{"formula": "Ruddlesden–Popper Sr3Ti2O7", "sg": "I4/mmm", "xc": "DFT-HSE06", "unit cell volume [Å³]": 307.4, "number of atoms in the cell": 24}
{"formula": "NaB2F7", "sg": "P21", "xc": "DFT-PBE", "unit cell volume [Å³]": 331.0, "number of formula units Z": 2}
{"formula": "Ag1 Ta1", "sg": "Cmmm", "xc": "DFT-PBE", "unit cell volume [Å³]": 71.42, "number of formula units Z": 2, "volume per atom [Å³]": 17.85}
{"formula": "Au3 Cu1 F48 P8 Sb4", "sg": "P1", "xc": "HSE06+D3", "unit cell volume (Z = 1) [Å³]": 1028}
{"formula": "BiTaO4 (bismuth tantalate)", "sg": "Pbcn", "xc": "DFT-PBE", "unit cell volume (Z = 4) [Å³]": 350.8}
{"formula": "Co2 Ni4 Pd1 Pt1", "sg": "Pmmm", "xc": "DFT-PBEsol", "unit cell volume [Å³]": 92.91, "number of atoms in the cell": 8}
{"formula": "Ag3 Ni3 Sn2", "sg": "R3m", "xc": "MACE-MPA-0 (machine-learned potential)", "unit cell volume (hexagonal axes) [Å³]": 386.8, "number of formula units Z": 3}
{"formula": "Tb7As3Se6", "sg": "P-31m", "xc": "r2SCAN+rVV10", "unit cell volume [Å³]": 435.0, "number of formula units Z": 1}
{"formula": "NbMoCSi", "sg": "R3m", "xc": "DFT-PBEsol", "unit cell volume (hexagonal axes, 12 atoms) [Å³]": 160.2}
{"formula": "Cr1 F7 Hg1 Li2", "sg": "Ima2", "xc": "PBE+U", "unit cell volume [Å³]": 561.4, "number of formula units Z": 4}
{"formula": "cubic BaF2", "sg": "Fm-3m", "xc": "DFT-PBEsol", "unit cell volume [Å³]": 231.2, "number of formula units Z": 4, "volume per atom [Å³]": 19.27}
{"formula": "Hg2 Pb1 Te4 Zn1", "sg": "Pmm2", "xc": "PBEsol+D3", "unit cell volume [Å³]": 278.4, "number of formula units Z": 1}
{"formula": "Pb1 Se2 Sr1", "sg": "R-3m", "xc": "DFT-r2SCAN", "unit cell volume (hexagonal axes, Z = 3) [Å³]": 364.8}
{"formula": "Au7 Ge2 K4", "sg": "R-3m", "xc": "DFT-r2SCAN", "unit cell volume (hexagonal axes, 39 atoms) [Å³]": 1028}
{"formula": "Cd1 Mg1 Se4 Zn2", "sg": "P3m1", "xc": "revPBE", "unit cell volume [Å³]": 218.0, "number of formula units Z": 1}
{"formula": "Ag1 Al5 Ba1 Ni1", "sg": "Imm2", "xc": "BEEF-vdW", "unit cell volume [Å³]": 316.3, "number of formula units Z": 2}
{"formula": "CsBrF", "sg": "P4/mmm", "xc": "DFT-r2SCAN", "unit cell volume (6 atoms) [Å³]": 186.1}
{"formula": "Ge2 Ir1 Mg4 Rh1", "sg": "P-6m2", "xc": "DFT-r2SCAN", "unit cell volume [Å³]": 138.3, "number of atoms in the cell": 8}
{"formula": "C1 Na6 Se1", "sg": "P-6m2", "xc": "DFT-PBEsol", "unit cell volume [Å³]": 179.6, "number of formula units Z": 1}
{"formula": "Al3 Cu1 Ti2", "sg": "Cmmm", "xc": "PET-OMat-S (machine-learned potential)", "unit cell volume (Z = 2) [Å³]": 182.7}
{"formula": "ScNbO4 (scandium niobate)", "sg": "P-4m2", "xc": "DFT-PBEsol", "unit cell volume (Z = 1) [Å³]": 62.53}
{"formula": "Au2O", "sg": "Pn-3m", "xc": "DFT-PBEsol", "unit cell volume (6 atoms) [Å³]": 103.0}
{"formula": "Ni12P5", "sg": "I4/m", "xc": "DFT-r2SCAN", "unit cell volume [Å³]": 366.2, "number of atoms in the cell": 34}
{"formula": "CaBi2O6", "sg": "Pmn21", "xc": "DFT-PBEsol", "unit cell volume (Z = 2) [Å³]": 260.0}